According to r²SCAN+rVV10, SbZr (Cmcm) (remark: the magnetic order is undecided) has a magnetic moment of 0.09 μB/formula unit.

At the HSE06 level, HfN4Si2 (P-3m1) shows a magnetic moment of 0.00 μB/formula unit.

According to r²SCAN+rVV10, As2S4Sn3Te2 (R-3m) has a magnetic moment of 0.00 μB per formula unit.

According to r²SCAN+U+rVV10, MoO5V (P4/n) has a magnetic moment per formula unit of 0.00 μB.

According to r2SCAN, CoTe (R3m) has a magnetic moment per formula unit of 0.00 μB.

At the r2SCAN level, Lu2MnS4 (Fd-3m) shows a total spin moment of 0.00 μB/formula unit.

At the PBE level, CoAg (P3m1) (remark: another spin order may be lower) shows a total magnetic moment of 1.69 μB/formula unit.

At the r²SCAN+U level, FFeO (Cm) shows a magnetic moment of 0.00 μB/formula unit.